Computed values

- Ag2HgSiO4 [I-42m, no. 121]: AM05 volume of the conventional unit cell (16 atoms) 230.9 Å³, volume per atom 14.43 Å³
- IrPd [Fddd, no. 70]: mBEEF volume of the unit cell 222.7 Å³, number of formula units Z 8
- LaPd2Al3 [P6/mmm]: LDA volume of the conventional unit cell 106.8 Å³, number of atoms in the cell 6
- InMo [P4/nmm]: PET-OMat-S (machine-learned potential) volume of the unit cell (Z = 2) 77.30 Å³